Formula; Space group; Method; Theoretical bandgap energy [eV]
AuSO4; C2/c, No. 15; r2SCAN; 1.07